Simulation summary

We ran r2SCAN on non-crystalline Fe-B-C (28 at.% B and 7 at.% C, balance Fe) (remark: a learned potential made the glass; this method failed its lab check) and found that its vibrational thermal conductivity at 300 K is 0.79 W/(m K).